[r²SCAN] Mg4 Ni1 Rh1 (P2/m): cell volume (Z = 1) = 100.4 Å³
[r²SCAN] Al1 Sc4 Zn3 (R-3m): unit-cell volume (hexagonal axes, 24 atoms) = 448.7 Å³
[MACE-MPA-0 (machine-learned potential)] ferroelectric LiNbO3 (R3c): cell volume (hexagonal axes) = 335.5 Å³, number of atoms in the cell = 30, volume per atom = 11.18 Å³
[CHGNet 0.3.0+D3(BJ) (machine-learned potential)] Al4 O7 Sr1 (C2/c): cell volume (Z = 4) = 633.0 Å³
[PET-OMAD-S (machine-learned potential)] ZnIn2Se4 (I-4): cell volume V = 370.3 Å³, number of formula units Z = 2
[r²SCAN] V4MoS4 (I4/m): conventional cell volume = 269.8 Å³, number of atoms in the cell = 18
[r²SCAN] Ca1 Cu1 Ge1 Se3 (P-6): unit-cell volume (Z = 1) = 140.9 Å³
[PET-OMat-S (machine-learned potential)] Cu2 Ge1 S1 Te2 (Cm): conventional cell volume (Z = 2) = 292.4 Å³
[r²SCAN] Ca2 La1 Pt2 (P2_1/m): unit cell volume = 277.8 Å³, number of atoms in the cell = 10
[r2SCAN+rVV10] Cr2 Mg1 Mo1 O6 (R3): cell volume V (hexagonal axes, Z = 3) = 303.0 Å³
[r²SCAN] B1 Li1 Si1 (F-43m): cell volume (Z = 4) = 133.6 Å³, volume per atom = 11.13 Å³
[GGA-PBEsol] sinoite (Si2N2O): unit cell volume (Z = 4) = 241.9 Å³
[r2SCAN+rVV10] ordered Hg0.75Zn0.25Se (I-42m): unit cell volume (16 atoms) = 435.0 Å³
[r²SCAN] Hg1 O3 Zn2 (P3m1): unit cell volume (Z = 1) = 80.92 Å³
[r2SCAN+rVV10] TlSn2IrS6 (R-3): cell volume V (hexagonal axes, 30 atoms) = 774.0 Å³
[r²SCAN] Mo1 W1 (Cmmm): cell volume V = 63.11 Å³, number of formula units Z = 2